DFT results

When triclinic Np$_3$O$_8$F$_2$ (P$\bar{1}$) is calculated with r2SCAN+rVV10, the energy above hull is 73 meV/atom, the cohesive energy is 6.01 eV/atom, the density is 6.98 g/cm³ and the formation energy with spin-orbit coupling is -3.027 eV/atom. When triclinic K$_2$Cu$_3$RhF$_{12}$ (P$\bar{1}$) is calculated with r2SCAN+U, the energy above hull is 15 meV/atom and the density is 3.74 g/cm³. When cubic Cs$_2$CdFe(CN)$_6$ (Fm$\bar{3}$m) is calculated with r2SCAN, the energy above hull is 12 meV/atom, the cohesive energy is 5.29 eV/atom and the density is 3.19 g/cm³. We ran r2SCAN on RbV2SbO8 (Pnma) and found that its energy above hull is 0.0 meV/atom, its cohesive energy is 5.21 eV/atom, its density is 4.00 g/cm³ and its formation energy with spin-orbit coupling is -2.255 eV/atom. When orthorhombic Na$_3$AgS$_2$ (Ibam) is calculated with r2SCAN, the energy above hull is 0.0 meV/atom, the cohesive energy is 3.03 eV/atom and the density is 2.89 g/cm³. When monoclinic KCr$_3$O$_5$ (C2/m) is calculated with r2SCAN+U, the energy above hull is 0.0 meV/atom and the density is 4.47 g/cm³. When triclinic C$_9$H$_{13}$N$_3$O (P$\bar{1}$) is calculated with r2SCAN+rVV10, the energy above hull is 167 meV/atom, the cohesive energy is 4.65 eV/atom and the density is 1.35 g/cm³. We ran r2SCAN on Sm2MoO6 (C2/c) (remark: 4f levels left out) and found that its energy above hull is 0.0 meV/atom and its density is 6.73 g/cm³. We ran r2SCAN on orthorhombic La$_2$In (Cmcm) and found that its energy above hull is 58 meV/atom, its cohesive energy is 3.86 eV/atom and its density is 6.85 g/cm³. When tetragonal Ba$_2$SrIn$_2$O$_6$ (I4/mmm) is calculated with r2SCAN, the energy above hull is 0.0 meV/atom, the cohesive energy is 4.97 eV/atom and the density is 6.26 g/cm³. We ran r2SCAN+rVV10 on orthorhombic Cs$_5$BiH$_2$ (Cmcm) and found that its energy above hull is 43 meV/atom, its cohesive energy is 1.76 eV/atom, its density is 4.14 g/cm³ and its formation energy with spin-orbit coupling is -0.375 eV/atom. We ran r2SCAN+U on cubic Rb$_2$CaMnF$_6$ (Fm$\bar{3}$m) and found that its energy above hull is 0.0 meV/atom and its density is 3.85 g/cm³.